{"formula": "Sr2CuAu3Sb4", "sg": "P-4m2", "xc": "r2SCAN+rVV10", "reflectivity at 450 nm [%]": 49, "reflectivity at 550 nm [%]": 47, "reflectivity at 633 nm [%]": 45, "reflectivity at 650 nm [%]": 44}
{"formula": "cubic ScIrPdZn", "sg": "F-43m, no. 216", "xc": "DFT-r2SCAN", "reflectivity at 450 nm [%]": 44, "reflectivity at 550 nm [%]": 56, "reflectivity at 633 nm [%]": 61, "reflectivity at 650 nm [%]": 62}
{"formula": "HfNiZn2", "sg": "Cmcm", "xc": "DFT-r2SCAN", "reflectivity at 450 nm [%]": 56, "reflectivity at 550 nm [%]": 53, "reflectivity at 633 nm [%]": 55, "reflectivity at 650 nm [%]": 55}
{"formula": "tetragonal Ca2PtGa7", "sg": "P-4m2, no. 115", "xc": "DFT-r2SCAN", "reflectivity at 450 nm [%]": 61, "reflectivity at 550 nm [%]": 61, "reflectivity at 633 nm [%]": 60, "reflectivity at 650 nm [%]": 60}